Calculated properties

## Hf3Ga2Al4 (space group C2/m)
r2SCAN meta-GGA results
electrons per atom (filled shells, Al 3p): 2.1
band centre from the Fermi level (filled shells, Al 3p): -3.54 eV